Simulation summary

When CsTmZnSe3 (Cmcm) (at 600 K) is calculated with r2SCAN+rVV10, the lattice thermal conductivity within one 100 nm grain (a) is 1.1 W/(m K), the lattice thermal conductivity within one 100 nm grain (b) is 0.31 W/(m K) and the lattice thermal conductivity within one 100 nm grain (c) is 0.70 W/(m K).
When K2Ti4O9 (C2/m) (at 300 K) is calculated with r2SCAN meta-GGA, the lattice thermal conductivity within one 100 nm grain (a) is 0.98 W/(m K), the lattice thermal conductivity within one 100 nm grain (b) is 3.9 W/(m K) and the lattice thermal conductivity within one 100 nm grain (c) is 2.0 W/(m K).
We ran r2SCAN meta-GGA on InO4Ru (P2/c) (calculated at 600 K) and found that its lattice thermal conductivity within one 100 nm grain (a) is 4.5 W/(m K), its lattice thermal conductivity within one 100 nm grain (b) is 3.9 W/(m K) and its lattice thermal conductivity within one 100 nm grain (c) is 5.6 W/(m K).
When cristobalite-type NOP (I2_12_12_1) (calculated at 300 K) is calculated with r2SCAN meta-GGA, the lattice thermal conductivity within one 100 nm grain (a) is 30 W/(m K), the lattice thermal conductivity within one 100 nm grain (b) is 36 W/(m K) and the lattice thermal conductivity within one 100 nm grain (c) is 27 W/(m K).
We ran r2SCAN meta-GGA on CuF6Sn (C2/c) (calculated at 300 K) and found that its lattice thermal conductivity within one 100 nm grain (a) is 2.2 W/(m K), its lattice thermal conductivity within one 100 nm grain (b) is 2.2 W/(m K) and its lattice thermal conductivity within one 100 nm grain (c) is 2.6 W/(m K).
When Cu2CdO4 (I41/a) (at 600 K) is calculated with r2SCAN meta-GGA, the lattice thermal conductivity within one 100 nm grain (a) is 3.1 W/(m K), the lattice thermal conductivity within one 100 nm grain (b) is 3.1 W/(m K) and the lattice thermal conductivity within one 100 nm grain (c) is 4.1 W/(m K).
When B4CaS7 (Pmn2_1) (calculated at 600 K) is calculated with r2SCAN meta-GGA, the lattice thermal conductivity within one 100 nm grain (a) is 1.1 W/(m K), the lattice thermal conductivity within one 100 nm grain (b) is 1.6 W/(m K) and the lattice thermal conductivity within one 100 nm grain (c) is 1.9 W/(m K).
When Se5Te (C2) (calculated at 600 K) is calculated with r2SCAN+rVV10, the lattice thermal conductivity within one 100 nm grain (a) is 0.38 W/(m K), the lattice thermal conductivity within one 100 nm grain (b) is 0.45 W/(m K) and the lattice thermal conductivity within one 100 nm grain (c) is 1.3 W/(m K).
We ran r2SCAN meta-GGA on Cu2O3Sr (Cmmm) (calculated at 300 K) and found that its lattice thermal conductivity within one 100 nm grain (a) is 9.0 W/(m K), its lattice thermal conductivity within one 100 nm grain (b) is 5.3 W/(m K) and its lattice thermal conductivity within one 100 nm grain (c) is 3.1 W/(m K).
When CrCuGeS4 (Imma) (calculated at 300 K) is calculated with r2SCAN meta-GGA, the lattice thermal conductivity within one 100 nm grain (a) is 4.2 W/(m K), the lattice thermal conductivity within one 100 nm grain (b) is 4.1 W/(m K) and the lattice thermal conductivity within one 100 nm grain (c) is 3.9 W/(m K).
When Ba2Br2O (Ibam) (calculated at 300 K) is calculated with r2SCAN+rVV10, the lattice thermal conductivity within one 100 nm grain (a) is 0.81 W/(m K), the lattice thermal conductivity within one 100 nm grain (b) is 0.59 W/(m K) and the lattice thermal conductivity within one 100 nm grain (c) is 1.5 W/(m K).
We ran r2SCAN meta-GGA on Sr3MgGeN4 (Pnna) (at 300 K) and found that its lattice thermal conductivity within one 100 nm grain (a) is 2.6 W/(m K), its lattice thermal conductivity within one 100 nm grain (b) is 3.0 W/(m K) and its lattice thermal conductivity within one 100 nm grain (c) is 2.2 W/(m K).